r2SCAN+rVV10 predicts that amorphous As35Ge13Se52 (remark: a learned potential made the glass) has a vibrational entropy S_vib at 300 K of 4.86 k_B per atom and a zero point energy E_ZP of 27.7 meV/atom. r2SCAN+rVV10 predicts that amorphous Ge41S59 (remark: a learned potential made the glass) has a vibrational entropy S_vib at 300 K of 3.84 k_B per atom and a zero point energy E_ZP of 39.2 meV/atom. r2SCAN+rVV10 predicts that amorphous Hf-doped Y2O3 (7 cation % Hf) (remark: a learned potential made the glass) has a vibrational entropy S_vib at 300 K of 2.59 k_B per atom and a zero point energy E_ZP of 58.8 meV/atom. r2SCAN+rVV10 gives amorphous Al51Ti49 oxide (remark: a learned potential made the glass) a vibrational entropy S_vib at 300 K of 1.78 k_B per atom and a zero point energy E_ZP of 82.9 meV/atom. r2SCAN+rVV10 gives amorphous silver-germanium-tellurium-selenium (7 at.% Ag, 26 at.% Ge, 43 at.% Te and 24 at.% Se) (remark: a learned potential made the glass) a vibrational entropy S_vib at 300 K of 5.46 k_B per atom and a zero point energy E_ZP of 21.8 meV/atom. r2SCAN gives amorphous molybdenum-cobalt-tungsten-boron (44 at.% Mo, 10 at.% Co, 6 at.% W and 40 at.% B) (remark: a learned potential made the glass) a vibrational entropy S_vib at 300 K of 2.66 k_B per atom and a zero point energy E_ZP of 59.9 meV/atom. r2SCAN+rVV10 predicts that amorphous Hf44Zr32Al16Ta8 oxide (remark: a learned potential made the glass) has a vibrational entropy S_vib at 300 K of 2.24 k_B per atom and a zero point energy E_ZP of 71.5 meV/atom. r2SCAN+rVV10 gives a-Si-Ti-Al-O (cation ratio Si:Ti:Al = 72:16:12) (remark: a learned potential made the glass) a vibrational entropy S_vib at 300 K of 1.78 k_B per atom and a zero point energy E_ZP of 98.5 meV/atom. r2SCAN predicts that amorphous cobalt-iron-zirconium-boron alloy (57 at.% Co, 28 at.% Fe, 7 at.% Zr and 8 at.% B) (remark: a learned potential made the glass) has a vibrational entropy S_vib at 300 K of 3.48 k_B per atom and a zero point energy E_ZP of 39.7 meV/atom. r2SCAN+rVV10 predicts that amorphous boron-carbon-nitrogen (61 at.% B, 21 at.% C and 18 at.% N, 2.033 g/cm3) (remark: a learned potential made the glass) has a vibrational entropy S_vib at 300 K of 0.909 k_B per atom and a zero point energy E_ZP of 134 meV/atom. r2SCAN+rVV10 gives a-SiC3N0.762 (2.196 g/cm3) (remark: a learned potential made the glass) a vibrational entropy S_vib at 300 K of 1.074 k_B per atom and a zero point energy E_ZP of 132 meV/atom. r2SCAN predicts that amorphous nickel-molybdenum alloy (55 at.% Ni and 45 at.% Mo) (remark: a learned potential made the glass) has a vibrational entropy S_vib at 300 K of 3.81 k_B per atom and a zero point energy E_ZP of 33.9 meV/atom. r2SCAN+rVV10 gives a-Hf18.6Al14.5Si4.1O54.7N8.2 (remark: a learned potential made the glass) a vibrational entropy S_vib at 300 K of 2.04 k_B per atom and a zero point energy E_ZP of 80.4 meV/atom. r2SCAN+rVV10 predicts that amorphous Al/Sr-doped SiO2 (9 cation % Al and 6 cation % Sr) (remark: a learned potential made the glass) has a vibrational entropy S_vib at 300 K of 1.76 k_B per atom and a zero point energy E_ZP of 101 meV/atom. r2SCAN+rVV10 predicts that amorphous Ge35Sb15S50 (remark: a learned potential made the glass) has a vibrational entropy S_vib at 300 K of 4.14 k_B per atom and a zero point energy E_ZP of 35.1 meV/atom. r2SCAN+rVV10 gives amorphous germanium-arsenic-sulfur (40 at.% Ge, 25 at.% As and 35 at.% S) (remark: a learned potential made the glass) a vibrational entropy S_vib at 300 K of 4.05 k_B per atom and a zero point energy E_ZP of 34.8 meV/atom.